First-principles data

## Ba2SrGa2Sn2 (Immm)
r²SCAN results
Sn 5s orbital occupancy per atom: 1.5
tin 5s band centre (filled states only, Fermi level at zero): -7.24 eV
Sn 5p orbital occupancy per atom: 3.6
tin 5p band centre (filled states only, Fermi level at zero): -1.90 eV

## monoclinic DyMoO4Cl (No. 12)
r²SCAN results
Cl 3p orbital occupancy per atom: 5.5
centre of gravity of the occupied Cl 3p states with respect to the top of the valence band: -1.05 eV

## tetragonal Ti4Ni4Ge7 (No. 139)
r²SCAN results
Ti 3d orbital occupancy per atom: 3.0
titanium 3d band centre (filled states only, Fermi level at zero): -1.98 eV
Ni 3d orbital occupancy per atom: 8.9
nickel 3d band centre (filled states only, Fermi level at zero): -2.59 eV
Ge 4s orbital occupancy per atom: 1.4
germanium 4s band centre (filled states only, Fermi level at zero): -9.47 eV

## monoclinic TlGeICl2 (No. 8)
r2SCAN+rVV10 results
Tl 6s orbital occupancy per atom: 2.0
centre of gravity of the occupied Tl 6s states with respect to the top of the valence band: -5.42 eV
Tl 6p orbital occupancy per atom: 0.7
Ge 4s orbital occupancy per atom: 1.9
centre of gravity of the occupied Ge 4s states with respect to the top of the valence band: -7.10 eV
Ge 4p orbital occupancy per atom: 1.7

## tetragonal BaAu2Al2 (No. 139)
r²SCAN results
Ba 5p orbital occupancy per atom: 6.0
barium 5p band centre (filled states only, Fermi level at zero): -13.48 eV
Au 5d orbital occupancy per atom: 9.6
gold 5d band centre (filled states only, Fermi level at zero): -5.19 eV
Al 3p orbital occupancy per atom: 2.4
aluminum 3p band centre (filled states only, Fermi level at zero): -3.22 eV

## orthorhombic NbPd2Pt (No. 59)
r²SCAN results
Nb 4d orbital occupancy per atom: 4.0
niobium 4d band centre (filled states only, Fermi level at zero): -3.12 eV
Pd 4d orbital occupancy per atom: 9.2
palladium 4d band centre (filled states only, Fermi level at zero): -3.36 eV
Pt 5d orbital occupancy per atom: 8.9
platinum 5d band centre (filled states only, Fermi level at zero): -3.79 eV

## trigonal ZnGaAlF6 (No. 149)
r²SCAN results
Al 3p orbital occupancy per atom: 0.5
centre of gravity of the occupied Al 3p states with respect to the top of the valence band: -5.13 eV
F 2p orbital occupancy per atom: 5.7
centre of gravity of the occupied F 2p states with respect to the top of the valence band: -4.11 eV

## rhombohedral Hf3ZrAl8 (No. 160)
r²SCAN results
Hf 5d orbital occupancy per atom: 3.2
hafnium 5d band centre (filled states only, Fermi level at zero): -2.00 eV
Zr 4d orbital occupancy per atom: 3.2
zirconium 4d band centre (filled states only, Fermi level at zero): -1.86 eV
Al 3p orbital occupancy per atom: 2.3
aluminum 3p band centre (filled states only, Fermi level at zero): -4.02 eV

## tetragonal PtCuAu6 (No. 123)
r²SCAN results
Pt 5d orbital occupancy per atom: 9.2
platinum 5d band centre (filled states only, Fermi level at zero): -2.37 eV
Cu 3d orbital occupancy per atom: 9.8
copper 3d band centre (filled states only, Fermi level at zero): -2.22 eV
Au 5d orbital occupancy per atom: 9.7
gold 5d band centre (filled states only, Fermi level at zero): -4.31 eV

## rhombohedral BiSb3Te6 (No. 166)
r2SCAN+rVV10 results
Bi 6s orbital occupancy per atom: 2.0
centre of gravity of the occupied Bi 6s states with respect to the top of the valence band: -11.20 eV
Bi 6p orbital occupancy per atom: 2.6
Sb 5s orbital occupancy per atom: 1.9
centre of gravity of the occupied Sb 5s states with respect to the top of the valence band: -9.11 eV
Sb 5p orbital occupancy per atom: 2.8

## Hf3CuBi (C2/m)
r²SCAN results
Hf 5d orbital occupancy per atom: 3.1
hafnium 5d band centre (filled states only, Fermi level at zero): -1.83 eV
Cu 3d orbital occupancy per atom: 9.5
copper 3d band centre (filled states only, Fermi level at zero): -3.95 eV
Bi 6s orbital occupancy per atom: 1.6
bismuth 6s band centre (filled states only, Fermi level at zero): -11.69 eV

## orthorhombic Y7Zn2Te2 (No. 44)
r²SCAN results
Y 4d orbital occupancy per atom: 2.2
yttrium 4d band centre (filled states only, Fermi level at zero): -1.54 eV
Zn 3d orbital occupancy per atom: 9.9
zinc 3d band centre (filled states only, Fermi level at zero): -7.12 eV
Te 5s orbital occupancy per atom: 1.6
tellurium 5s band centre (filled states only, Fermi level at zero): -12.50 eV

## orthorhombic BaAg2Te2 (No. 62)
r2SCAN+rVV10 results
Ag 4d orbital occupancy per atom: 9.9
centre of gravity of the occupied Ag 4d states with respect to the top of the valence band: -4.38 eV
Ba 5p orbital occupancy per atom: 6.0
centre of gravity of the occupied Ba 5p states with respect to the top of the valence band: -13.73 eV
Te 5s orbital occupancy per atom: 1.8
centre of gravity of the occupied Te 5s states with respect to the top of the valence band: -11.14 eV

## ZnP4O11 (P-1)
r²SCAN results
Zn 3d orbital occupancy per atom: 10
centre of gravity of the occupied Zn 3d states with respect to the top of the valence band: -3.13 eV
P 3p orbital occupancy per atom: 1.1
centre of gravity of the occupied P 3p states with respect to the top of the valence band: -6.23 eV
O 2p orbital occupancy per atom: 4.9
centre of gravity of the occupied O 2p states with respect to the top of the valence band: -3.40 eV

## orthorhombic TaW6Mo5 (No. 71)
r²SCAN results
Ta 5d orbital occupancy per atom: 4.0
tantalum 5d band centre (filled states only, Fermi level at zero): -2.76 eV
W 5d orbital occupancy per atom: 4.8
tungsten 5d band centre (filled states only, Fermi level at zero): -2.95 eV
Mo 4d orbital occupancy per atom: 5.2
molybdenum 4d band centre (filled states only, Fermi level at zero): -3.00 eV

## orthorhombic Sc4ZnGaO (No. 63)
r²SCAN results
Ga 4p orbital occupancy per atom: 3.0
gallium 4p band centre (filled states only, Fermi level at zero): -1.57 eV
O 2p orbital occupancy per atom: 4.9
oxygen 2p band centre (filled states only, Fermi level at zero): -6.54 eV